Calculated properties

Compound & Space group & System & Method & Remark & Result \\
\hline
La6IrO12 & R-3 & - & r2SCAN meta-GGA & - & bulk modulus K 130 GPa \\
Ac$_{2}$FeIrO$_{8}$ & P-1 & - & r2SCAN+U & - & m$_{h}$* (7° from b*) 2.1 m_e; hole effective mass at 14 degrees from the crystallographic a direction 3.5 m_e; hole effective mass m$_{h}$* at 14° from the (001) normal 9.1 m_e \\
DySe$_{2}$Tl & R-3m & Dy-site Zr, in the growth that favours it most & r2SCAN+rVV10 with HSE06 band edges & - & defect formation energy at mid-gap 0.44 eV \\
Mo4S5Se2Te & - & Cl substituting for Se (site 2 of 2) in a sheet, 1 in 8 & HSE06 hybrid DFT & - & lattice parameter a 3.230 angstrom; cell parameter along the b axis 11.14 angstrom; separation of the outermost nuclei along the surface normal 3.637 angstrom; average bond length at the dopant site (3 nearest neighbors) 2.580 angstrom; ΔA$_{atom}$/A$_{atom}$ 0.113 % \\
AgGaSeTe & Cc & hole trapped by its own lattice distortion & r2SCAN+rVV10 & no self-trapped carrier was found & self-trapping energy 0.00 eV \\
Li2CaAu2As2 & R-3m & - & HSE06 hybrid DFT & - & computed band-gap energy 0.00 eV \\
Hf$_{4}$N & Pm-3m & - & PET-OMat-S (machine-learned potential) & without LO-TO splitting & maximum zone-center phonon frequency (no LO-TO splitting) 479 cm⁻¹ \\
KO$_{12}$P$_{4}$Y & P2$_{1}$ & - & r2SCAN meta-GGA & - & wavenumber ν̃ of the most intense IR line 900 cm⁻¹; integrated IR intensity (strongest peak) 1389 km/mol; sum of IR intensities 13354 km/mol; maximum polar LO phonon wavenumber 1337 cm⁻¹ \\
GeHoSn & Cmcm & - & r2SCAN meta-GGA & - & number of 5d electrons per holmium atom in filled states 2.2; mean energy of the filled holmium 5d states measured from the Fermi level -2.32 eV; number of 5s electrons per tin atom in filled states 1.4; mean energy of the filled tin 5s states measured from the Fermi level -7.25 eV; number of 5p electrons per tin atom in filled states 2.6; mean energy of the filled tin 5p states measured from the Fermi level -2.81 eV \\
C$_{14}$H$_{15}$N$_{5}$O$_{6}$ & Pc & - & r2SCAN+rVV10 & - & energy separation between the two highest valence bands 0.00 eV \\
BiK$_{3}$O$_{9}$Ta$_{2}$ & P-3m1 & - & r2SCAN meta-GGA & - & ab-plane effective electron mass 0.49 m_e; electron effective mass along [001] 0.51 m_e \\
AuKO$_{2}$ & Pmmm & - & r2SCAN meta-GGA & - & mean longitudinal optical phonon energy 38 meV \\
AgCl$_{2}$O$_{6}$S$_{2}$ & P-1 & - & r2SCAN+rVV10 shifted to the HSE06 gap & - & computed E$_{onset}$ − E$_{g}$ 0.06 eV; direct absorption edge (α = 10 μm⁻¹) 2.18 eV; coefficient of direct absorption for 589 nm light 0.00 per μm; η$_{max}$ of an ideal 0.5 μm thick solar cell (direct transitions only) 18.0 % \\
AsB$_{6}$NP$_{4}$ & P3m1 & at 10 GPa & PET-MAD-S 1.6 (machine-learned potential) & - & volume per atom 10.6 A^3/atom \\
Bi2Te2S on Cu2WS4 & - & - & r2SCAN+rVV10 & - & interlayer binding energy 12.74 meV/Å^2; interlayer spacing 3.386 angstrom \\
L21 GeMnRu$_{2}$ & - & - & r2SCAN meta-GGA & - & number of 4d electrons per ruthenium atom in filled states 7.5; mean energy of the filled ruthenium 4d states measured from the Fermi level -2.81 eV; number of 3d electrons per manganese atom in filled states 5.6; mean energy of the filled manganese 3d states measured from the Fermi level -2.95 eV; number of 4s electrons per germanium atom in filled states 1.3; mean energy of the filled germanium 4s states measured from the Fermi level -10.03 eV \\
SiZnZr$_{4}$ & P4/mcc & - & r2SCAN meta-GGA & - & worst-axis resistivity scaling figure of merit ρ$_{0}$ × λ 17.2 ×10⁻¹⁶ Ω m² \\
AuF$_{9}$Li$_{2}$Rb$_{3}$ & P-3m1 & - & r2SCAN meta-GGA & - & conduction-band effective mass 7.80 m_e \\
FeGe$_{5}$Mn$_{2}$ & P-4n2 & at 300 K & r2SCAN meta-GGA & - & 50% quantile of the κ$_{L}$-weighted phonon frequency distribution 45 cm⁻¹; 90% quantile of the κ$_{L}$-weighted phonon frequency distribution 187 cm⁻¹ \\
CuGa$_{2}$Ir$_{2}$ & P4/mbm & - & r2SCAN meta-GGA & - & interband ε$_{2}$ at 3 eV 8.2; interband ε$_{2}$ at 5 eV 9.0 \\
Cl$_{2}$CoH$_{6}$N$_{2}$ & C2/m & - & r2SCAN+U+rVV10 & - & elastic stiffness C44 11.7 GPa; elastic stiffness C55 7.2 GPa; elastic stiffness C66 13.0 GPa; elastic stiffness C15 0.1 GPa; elastic stiffness C25 1.7 GPa; elastic stiffness C35 -0.3 GPa \\
AlF$_{7}$Pb & P-1 & - & r2SCAN meta-GGA & - & net spin moment 0.00 μB/atom \\
YMg14Al & Amm2 & - & r2SCAN meta-GGA & - & C$_{abs}$/V of a small sphere in water (400–700 nm) 9.2 μm²/μm³; C$_{abs}$/V of a small sphere in water (700–1350 nm) 1.8 μm²/μm³ \\
La$_{3}$NOSSe & Cm & - & N12 & doubtful: it includes the strain energy of another functional's geometry & excess enthalpy over a mechanical mixture of C2/m La$_{3}$NOS$_{2}$ and C2/m La$_{3}$NOSe$_{2}$ 5.552 meV atom⁻¹ \\